* ordered GaSb0.5P0.5 in No. 122, Fe-for-Ga substitution (FeGa), in the growth that favours it most: r²SCAN with HSE06 band edges formation energy with Fermi level in mid gap 1.08 eV
* Bi4Cu3La3 in No. 220, Zr-for-La substitution (ZrLa), in the growth that favours it most: r²SCAN+rVV10 with HSE06 band edges formation energy with Fermi level in mid gap 1.13 eV
* InCd2AgS4 in No. 121, missing Cd atom (VCd), in the growth that favours it most: r²SCAN+rVV10 with HSE06 band edges (remark: further charges may be stable) formation energy with Fermi level in mid gap 1.96 eV
* Sc2SeS2 in Immm, Er on Sc's site, in the growth that favours it most: r²SCAN with HSE06 band edges formation energy with Fermi level in mid gap 0.14 eV
* ScCuBaS3 in No. 63, Zr-for-Sc substitution (ZrSc), in the growth that favours it most: r²SCAN with HSE06 band edges (remark: further charges may be stable) formation energy with Fermi level in mid gap -0.19 eV
* In2Ca3As4 in No. 58, missing As atom (VAs), site 4g at 0.26 0.57 0, in the growth that favours it most: r²SCAN+rVV10 with HSE06 band edges formation energy with Fermi level in mid gap 1.41 eV
* rutile tin(IV) oxide in No. 136, As-for-Sn substitution (AsSn), in the growth that favours it most: r²SCAN with HSE06 band edges formation energy with Fermi level in mid gap -0.35 eV
* ordered Mg0.75Cd0.25Te in No. 215, missing Cd atom (VCd), in the growth that favours it most: r²SCAN+rVV10 with HSE06 band edges formation energy with Fermi level in mid gap 1.51 eV
* La3SbS6 in No. 36, missing La atom (VLa), site 8b at 0.19 0.4 0.08, in the growth that favours it most: r²SCAN+rVV10 with HSE06 band edges formation energy with Fermi level in mid gap 1.66 eV
* CuAu-ordered copper indium disulfide in No. 115, missing S atom (VS), in the growth that favours it most: r²SCAN with HSE06 band edges formation energy with Fermi level in mid gap 0.97 eV
* Al2CaTe4 in No. 125, Al interstitial (Al(i)), in the growth that favours it most: r²SCAN+rVV10 with HSE06 band edges (remark: further charges may be stable) formation energy with Fermi level in mid gap 1.42 eV
* MgAl2SiN4 in I-42m, Ni on Mg's site, in the growth that favours it most: r²SCAN with HSE06 band edges formation energy with Fermi level in mid gap 1.20 eV
* BiAgCa2S4 in No. 42, Sn-for-Bi substitution (SnBi), in the growth that favours it most: r²SCAN with HSE06 band edges formation energy with Fermi level in mid gap 0.42 eV
* Al2Ca3As4 in No. 15, Tm-for-Ca substitution (TmCa), site 4e at 0 0.1 0.25, in the growth that favours it most: r²SCAN with HSE06 band edges formation energy with Fermi level in mid gap 0.70 eV
* tetragonal germanium oxide, F-for-O substitution (FO), in the growth that favours it most: r²SCAN with HSE06 band edges formation energy with Fermi level in mid gap -0.30 eV
* ordered MgSe0.75S0.25 in No. 31, missing Se atom (VSe), site 2a at 0 0.16 0.62, in the growth that favours it most: r²SCAN+rVV10 with HSE06 band edges (remark: further charges may be stable) formation energy with Fermi level in mid gap 1.16 eV
* chalcopyrite cadmium silicon diarsenide, Co-for-Cd substitution (CoCd), in the growth that favours it most: r²SCAN with HSE06 band edges formation energy with Fermi level in mid gap 1.25 eV
* lithium metatantalate (LiTaO3) in No. 62, N-for-O substitution (NO), site 8d at 0.2 0.6 0.71, in the growth that favours it most: r²SCAN with HSE06 band edges formation energy with Fermi level in mid gap 2.16 eV
* MgCa5Te6 in No. 12, La-for-Ca substitution (LaCa), site 2a at 0 0 0, in the growth that favours it most: r²SCAN+rVV10 with HSE06 band edges formation energy with Fermi level in mid gap -0.35 eV
* β-trilithium tantalate in No. 15, missing Li atom (VLi), site 8f at 0.19 0.12 0.89, in the growth that favours it most: r²SCAN with HSE06 band edges formation energy with Fermi level in mid gap 0.24 eV
* CdCu2SiTeSe3 in No. 8, Li-for-Cd substitution (LiCd), in the growth that favours it most: r²SCAN with HSE06 band edges formation energy with Fermi level in mid gap 0.04 eV
* alpha-Mg3Bi2 in P-3m1, Cu on Mg's site, site 2d at 1/3 2/3 0.37, in the growth that favours it most: r²SCAN+rVV10 with HSE06 band edges formation energy with Fermi level in mid gap 0.67 eV
* Sn2Zr3Se8 in No. 12, F-for-Se substitution (FSe), site 4i at 0.38 0 0.56, in the growth that favours it most: r²SCAN+rVV10 with HSE06 band edges formation energy with Fermi level in mid gap 0.34 eV
* pectolite (NaCa2Si3O9H), missing Si atom (VSi), site 2i at 0.15 0.55 0.78, in the growth that favours it most: r²SCAN with HSE06 band edges formation energy with Fermi level in mid gap 4.24 eV